Calculated properties

AgNO$_3$ in R3m, #160 (wavelength: 800) was studied in crystal optics for second-harmonic generation (r2SCAN+rVV10's bands, shifted to HSE06's gap), where its walk-off angle ρ for the best phase-matched direction at 800 nm equals 11.0 degrees, its birefringence (λ = 800 nm) equals 0.290 and its minimum phase-matchable second-harmonic wavelength λ$_{SH}$ equals 377 nm.